Simulation summary

| compound | space group | functional | optical dielectric constant (real part, 633 nm) | imaginary part of the relative permittivity at 633 nm |
|---|---|---|---|---|
| monoclinic Mg3ZnIn | C2/m | DFT (r2SCAN) | -37 | 21 |
| rock-salt ErSb | Fm-3m | r2SCAN+rVV10 | 8.4 | 12 |